DFT results

Compound  Theory  Remark  Result  measured
BeTe(110) [F-43m]/GeTe(11-20) [R3m] stack  r2SCAN+rVV10 with HSE06 band edges  -  valence offset (film less substrate) -0.548 eV; conduction offset (film less substrate) 1.13 eV  -
In2O3(100) [Ia-3]/SrY2O4(001) [Pnma] stack  r2SCAN+rVV10 with HSE06 band edges  -  valence offset (film less substrate) -0.270 eV; conduction offset (film less substrate) -2.97 eV  -
Sc2S3(001) [Fddd]/ScNiBi(110) [F-43m] stack  r2SCAN+rVV10 with HSE06 band edges  -  valence offset (film less substrate) -2.01 eV; conduction offset (film less substrate) -0.28 eV  -
AgInS2(110) [I-42d]/MgSiAs2(110) [I-42d] stack  r2SCAN+rVV10 with dielectric-dependent hybrid r2SCAN band edges  not checked against measurements  valence offset (film less substrate) -0.58 eV; conduction offset (film less substrate) -0.80 eV  -
GeSe(100) [Pnma]/NaYS2(0001) [R-3m] stack  r2SCAN+rVV10 with HSE06 band edges  -  valence offset (film less substrate) -0.294 eV; conduction offset (film less substrate) -2.14 eV  -
Pnma Mg2SiO4(010) on F-43m BAs(110)  r2SCAN+rVV10 with HSE06 band edges  -  valence offset (film less substrate) -3.99 eV; conduction offset (film less substrate) 1.04 eV  -
RbLaSe2(0001) [R-3m]/SnO(001) [P4/nmm] stack  r2SCAN+rVV10 with HSE06 band edges  -  valence offset (film less substrate) 0.31 eV; conduction offset (film less substrate) 2.94 eV  -
R3m MoS2(0001) on P4mm PbTiO3(100)  r2SCAN+rVV10 with HSE06 band edges  -  valence offset (film less substrate) 0.11 eV; conduction offset (film less substrate) -1.34 eV  -
R-3m CuCrO2(11-20) on 4H SiC(10-10)  r2SCAN+rVV10 with HSE06 band edges  -  valence offset (film less substrate) -0.0176 eV; conduction offset (film less substrate) 0.101 eV  -
I-42d CaGeN2(110) on C2/c LaNbO4(22-1)  r2SCAN+rVV10 with HSE06 band edges  -  valence offset (film less substrate) 1.69 eV; conduction offset (film less substrate) 0.44 eV  -
Si(100) [Fd-3m]/ZnO(10-10) [P63mc] stack, fit 4  r2SCAN+rVV10 with HSE06 band edges  -  valence offset (film less substrate) 2.42 eV; conduction offset (film less substrate) 1.01 eV  the interface of ZnO with Si: valence band offset = 3.37 eV (Si's edge is the higher, film, B-doped hydrogenated microcrystalline Si on Al-doped ZnO, corrected for band bending, hard X-ray photoelectron spectroscopy)
I-42d ZnSnP2(110) on F-43m AlP(110)  r2SCAN+rVV10 with dielectric-dependent hybrid r2SCAN band edges  not checked against measurements  valence offset (film less substrate) 0.85 eV; conduction offset (film less substrate) 0.09 eV  -
MgF2(100) [P42/mnm]/SrZrO3(100) [Pm-3m] stack  r2SCAN+rVV10 with HSE06 band edges  -  valence offset (film less substrate) -3.60 eV; conduction offset (film less substrate) 1.19 eV  -
Sr3P4(110) [Fdd2]/LiH(100) [Fm-3m] stack  r2SCAN+rVV10 with HSE06 band edges  -  valence offset (film less substrate) 1.15 eV; conduction offset (film less substrate) -1.31 eV  -
Bi2Se3(0001) [R-3m]/KN3(100) [I4/mcm] stack  r2SCAN+rVV10 with HSE06 band edges  -  valence offset (film less substrate) 0.482 eV; conduction offset (film less substrate) -4.82 eV  -
RuSi(110) [P213]/AlP(110) [F-43m] stack  r2SCAN+rVV10 with HSE06 band edges  -  valence offset (film less substrate) 1.44 eV; conduction offset (film less substrate) -0.13 eV  -
Fm-3m AgCl(100) on I4/mmm Sr2TiO4(001), fit 2  r2SCAN+rVV10 with HSE06 band edges  -  valence offset (film less substrate) 0.0544 eV; conduction offset (film less substrate) -1.12 eV  -
Fm-3m NiO(100) on P-4m2 InGaAs2(001) [zincblende (100)]  r2SCAN+rVV10 with HSE06 band edges  -  valence offset (film less substrate) -1.93 eV; conduction offset (film less substrate) 2.13 eV  -
Zn2V2O7(110) [C2/m]/BN(0001) [P63/mmc] stack  r2SCAN+rVV10 with HSE06 band edges  -  valence offset (film less substrate) -1.98 eV; conduction offset (film less substrate) -4.04 eV  -
TlInS2(0001) [P63/mmc]/Ge(100) [Fd-3m] stack  r2SCAN+rVV10 with HSE06 band edges  -  valence offset (film less substrate) -0.737 eV; conduction offset (film less substrate) -0.624 eV  -
OsSb2(010) [Pnnm]/Sc2S3(001) [Fddd] stack  r2SCAN+rVV10 with HSE06 band edges  -  valence offset (film less substrate) 0.71 eV; conduction offset (film less substrate) -0.34 eV  -
Ba3TiS5(001) [I4/mcm]/BiOF(001) [P4/nmm] stack  r2SCAN+rVV10 with HSE06 band edges  -  valence offset (film less substrate) 2.33 eV  -
LiF(100) [Fm-3m]/HfO2(001) [P42/nmc] stack  r2SCAN+rVV10 with HSE06 band edges  -  valence offset (film less substrate) -2.08 eV; conduction offset (film less substrate) 3.47 eV  -
BaSnO3(110) [Pm-3m]/BP(110) [F-43m] stack  r2SCAN+rVV10 with HSE06 band edges  -  valence offset (film less substrate) -2.53 eV; conduction offset (film less substrate) -1.90 eV  -
Cu2O(111) [Pn-3m]/Zn2SnO4(101) [Imma] [spinel (111)] stack, fit 2  r2SCAN+rVV10 with HSE06 band edges  -  valence offset (film less substrate) 1.77 eV; conduction offset (film less substrate) 0.910 eV  -
Ge4As2Te7(0001) [R-3m]/MoSe2(0001) [P63/mmc] stack  r2SCAN+rVV10 with HSE06 band edges  -  valence offset (film less substrate) 0.593 eV; conduction offset (film less substrate) -0.644 eV  -
P21/m HfS3(001) on Pmc21 AlInN2(010) [wurtzite (10-10)]  r2SCAN+rVV10 with HSE06 band edges  -  valence offset (film less substrate) -0.57 eV; conduction offset (film less substrate) -1.14 eV  -
ThCl4(101) [I41/amd]/Bi2Al4O9(100) [Pbam] stack, fit 2  r2SCAN+rVV10 with HSE06 band edges  -  valence offset (film less substrate) -2.67 eV; conduction offset (film less substrate) -1.45 eV  -
Fm-3m CaSe(100) on P4/nmm LaOBr(001)  r2SCAN+rVV10 with HSE06 band edges  -  valence offset (film less substrate) 2.32 eV; conduction offset (film less substrate) 0.142 eV  -
Pnnm In4Se3(010) on Ibam SiSe2(010)  r2SCAN+rVV10 with HSE06 band edges  -  valence offset (film less substrate) 1.59 eV; conduction offset (film less substrate) -0.44 eV  -
InN(11-20) [P63mc]/GaAs(110) [F-43m] stack  r2SCAN+rVV10 with dielectric-dependent hybrid r2SCAN band edges  this method missed its lab check  valence offset (film less substrate) -0.87 eV; conduction offset (film less substrate) -1.46 eV  the interface of InN with GaAs: valence band offset = 0.94 eV (in size, (111) face, InN on GaAs(111), type II, photoemission), conduction band offset = 1.66 eV (in size, (111) face, InN on GaAs(111), type II, photoemission)
CaZrO3(001) [Pnma]/SnO2(100) [P42/mnm] stack  r2SCAN+rVV10 with HSE06 band edges  -  valence offset (film less substrate) -0.340 eV; conduction offset (film less substrate) 2.44 eV  -